DFT (r2SCAN) run on tetragonal Mg4HgO5 (I4/m) finished: unit-cell volume = 209.9 Å³, number of formula units Z = 2, volume per atom = 10.49 Å³
r2SCAN+rVV10 run on orthorhombic K2CuGaP2 (Pnma) finished: unit-cell volume (24 atoms) = 557.5 Å³
Vashishta (force field) run on high quartz (silica) finished: cell volume V (Z = 3) = 120.0 Å³
DFT (PBEsol) run on SnSiC2 (Pmm2) finished: volume of the conventional unit cell = 57.80 Å³, number of atoms in the cell = 4
hybrid DFT (HSE06) run on monoclinic CuMg4V2O10 (C2) finished: cell volume (Z = 4) = 724.9 Å³
r2SCAN+rVV10 run on trigonal calcium thioaluminate (CaAl2S4) (P-3m1) finished: unit cell volume = 154.9 Å³, number of formula units Z = 1
DFT (PBE) run on trigonal Cs4PTe (P-3m1) finished: unit cell volume (12 atoms) = 613.8 Å³
DFT (PBE) run on pyrite-type palladium diarsenide finished: conventional cell volume (Z = 4) = 224.2 Å³
r2SCAN+rVV10 run on hexagonal LiSrN (P63/mmc) finished: unit-cell volume (6 atoms) = 86.04 Å³, volume per atom = 14.34 Å³
DFT (PBEsol) run on orthorhombic Ni5Ru3 (Amm2) finished: volume of the unit cell (Z = 2) = 184.6 Å³
MACE-MPA-0+D3(BJ) (machine-learned potential) run on orthorhombic As2OS2 (Cmc21) finished: conventional cell volume = 381.6 Å³, number of formula units Z = 4, volume per atom = 19.08 Å³
r2SCAN+rVV10 run on Fe2Mn2Al (R-3m) finished: unit cell volume (hexagonal axes) = 194.3 Å³, number of atoms in the cell = 15, volume per atom = 12.95 Å³
DFT (PBEsol) run on cubic SnPb3F8 (Pm-3m) finished: cell volume = 202.1 Å³, number of formula units Z = 1
PET-OMat-S (machine-learned potential) run on Pb2FeBiO6 (C2/m) (remark: not the ground state) finished: conventional cell volume (Z = 2) = 281.9 Å³, volume per atom = 14.10 Å³
DFT (r2SCAN) run on orthorhombic W2B3 (Pnma) finished: conventional cell volume = 193.8 Å³, number of formula units Z = 4
optB86b-vdW run on Ga3SbTe2 (P-3m1) finished: unit cell volume = 148.8 Å³, number of atoms in the cell = 6
DFT (r2SCAN) run on hexagonal HfZr5N6 (P-62m) finished: unit cell volume = 157.8 Å³, number of atoms in the cell = 12
DFT (PBEsol) run on rhombohedral silver orthoborate (Ag3BO3) (R32) finished: conventional cell volume (hexagonal axes) = 269.4 Å³, number of formula units Z = 3
r2SCAN+D3(BJ)-ATM run on monoclinic SrCaMgSe3 (C2/c) finished: unit cell volume (24 atoms) = 612.0 Å³
MACE-MPA-0 (machine-learned potential) run on rhombohedral TaCo2Ni (R-3m) finished: cell volume (hexagonal axes, Z = 9) = 439.7 Å³
DFT (PBE) run on monoclinic Li5NCl2 (P2/m) finished: volume of the unit cell (16 atoms) = 225.6 Å³
r2SCAN0 run on chalcopyrite ZnSiAs2 (I-42d) finished: unit-cell volume (Z = 4) = 340.2 Å³
MACE-MPA-0 (machine-learned potential) run on orthorhombic ordered Sn0.25Ge0.25Si0.5O2 (Cmm2) finished: cell volume V (24 atoms) = 228.5 Å³, volume per atom = 9.521 Å³
DFT (r2SCAN) run on tetragonal In2Al2PAs3 (P-4m2) finished: unit-cell volume = 199.1 Å³, number of formula units Z = 1, volume per atom = 24.89 Å³